Crystal	Space group	Method	Magnetization [T]	Spin polarization at the Fermi level [%]
MgPtSbO$_{6}$	P$\bar{3}$1c, trigonal	r2SCAN	0.11	-81